Simulation summary

MnNi3S4 (space group P-43m) was studied in r2SCAN, where its volume of the conventional unit cell equals 133.1 Å³ and its number of atoms in the cell equals 8.

Within PET-MAD-S 1.6 (machine-learned potential), ScAgSe₂ (space group I4₁/amd, tetragonal) is found to have a volume of the conventional unit cell (Z = 4) of 356.9 Å³.